| compound | space group | functional | volume [Å³/atom] |
|---|---|---|---|
| Rb6CdO4 | P63mc | r2SCAN | 22.5 |
| RuSeS | Pca21, no. 29 | r2SCAN | 16.3 |